Calculations on silicon oxide phosphate (Si₅O(PO₄)₆) (R-3) with r²SCAN (remark: with a line 93% as strong at 1159 cm⁻¹) yield a wavenumber of the most intense infrared band in the 770–1250 cm⁻¹ region of 1098 1/cm.
With r²SCAN, we obtain for P₄PdPt (P2₁/c) a net magnetization of 0.00 μB per atom.
Calculations on AuGdSn (P6₃mc) with GGA-PBE yield a mean atomic volume of 24.4 Å3/atom.
With PET-OMAD-S (machine-learned potential), we obtain for O₈Ti₃Zr (C222) a shear sound speed (polycrystalline) of 3.322 km s⁻¹ and a Debye temperature from elastic constants of 487.7 K.
Calculations on FeInO₃ (R3m) with r²SCAN+U+rVV10 yield a ρ of 6.19 g cm⁻³ and an energy relative to the most stable decomposition products of 27 meV per atom.
Calculations on a sheet of SnSe with DFT-LDA yield a softest optical mode frequency at q = 0 (negative if unstable) of 32.19 1/cm.
Calculations on AgBiCs₂F₆ (Fm-3m) with SCAN yield a directional harmonic mean hole mass ⟨1/mh*⟩⁻¹ of 0.758 m_e.
Calculations on ScIr2Al (Fm-3m) with GGA-PBEsol yield a formation enthalpy of -0.99 eV atom⁻¹.
With GGA-PBE, we obtain for F₆KMo (P4₂/mcm) a net magnetization of 0.00 μB per atom.
With GGA-PBEsol, we obtain for AgCuAl2 (P3m1) (remark: without LO-TO splitting) an ω_max(Γ) of 335 1/cm.
With HSE, we obtain for thallium magnesium chloride (TlMgCl₃) (Cmcm) a calculated E_gap of 4.38 eV.
With PET-OMAD-S (machine-learned potential), we obtain for Al₂As₅Ga₂In (Imm2) a bulk modulus of 63 GPa.
With GGA-PBEsol, we obtain for cubic boron arsenide ((001)-plane biaxial strain: +3%) a softest optical mode frequency at q = 0 (negative if unstable) of 658.5 1/cm, an average κL at 300 K of 1029 W/mK, a phonon thermal conductivity perpendicular to the c-axis at 300 K of 1046 W/mK, a c-axis component of the lattice thermal conductivity tensor at 300 K of 993.8 W/mK and a κl,avg (300 K, no isotope scattering) of 1165 W/mK. As measured, BAs (zincblende, F-43m) has a thermal conductivity of 1000 W/(m K) (single crystal, grown by CVT with NH4I). As measured, unstrained BAs (zincblende, F-43m) has a thermal conductivity of 11.4 W/(cm K), or 1140 W/(m K).
Calculations on Ga₂NaS₄Tl (P4/mcc) with r²SCAN+rVV10 (remark: the crystal is unstable) yield a decomposition energy for release of solid S of 0.76 eV per S atom.
Calculations on K2RuBr6 (I4/mmm) with r²SCAN+rVV10 yield a ρ of 4.10 g cm⁻³, an energy relative to the most stable decomposition products of -54 meV per atom and a cohesion energy of 3.06 eV atom⁻¹.
Calculations on BNaS₆Sn₂ (I-42d) with r²SCAN yield a ρ of 3.17 g cm⁻³ and a cohesion energy of 3.72 eV atom⁻¹.